{"compound": "monoclinic CuLiY₂Ba₂Se₆", "space_group": "No. 6", "method": "HSE06", "cell volume [Å³]": 328.1, "number of formula units Z": 1}
{"compound": "PtCoNiCu3", "space_group": "Cm", "method": "GGA-PBEsol", "cell volume [Å³]": 283.1, "number of atoms in the cell": 24}
{"compound": "monoclinic Bi₂YSbTe₆", "space_group": "No. 12", "method": "r2SCAN+rVV10", "cell volume [Å³]": 1383, "number of atoms in the cell": 40, "volume per atom [Å³]": 34.58}
{"compound": "monoclinic Rh₅CsSe₈", "space_group": "No. 12", "method": "r²SCAN", "cell volume (28 atoms) [Å³]": 612.4}
{"compound": "hexagonal SnSmLi", "space_group": "No. 186", "method": "r²SCAN", "cell volume (24 atoms) [Å³]": 584.4}
{"compound": "trigonal Mg₂Au₃", "space_group": "No. 164", "method": "GGA-PBEsol", "cell volume [Å³]": 97.94, "number of atoms in the cell": 5}
{"compound": "tetragonal AlAsS₄", "space_group": "No. 82", "method": "r2SCAN+rVV10", "cell volume (Z = 2) [Å³]": 280.2, "volume per atom [Å³]": 23.35}
{"compound": "LiMg2CoFeS5", "space_group": "C2", "method": "r²SCAN", "cell volume (40 atoms) [Å³]": 823.6}
{"compound": "monoclinic Y₂SiGeO₇", "space_group": "No. 11", "method": "r2SCAN+D3(BJ)-ATM", "cell volume [Å³]": 288.7, "number of atoms in the cell": 22}
{"compound": "In3GaN4", "space_group": "Pm", "method": "CHGNet 0.3.0 (machine-learned potential)", "cell volume [Å³]": 119.1, "number of atoms in the cell": 8}
{"compound": "rhombohedral ZnPt₂Pa", "space_group": "No. 166", "method": "r²SCAN", "cell volume (hexagonal axes, 12 atoms) [Å³]": 224.8}
{"compound": "rhombohedral BeTe (beryllium telluride)", "space_group": "No. 160", "method": "r²SCAN", "cell volume (hexagonal axes) [Å³]": 407.3, "number of atoms in the cell": 18}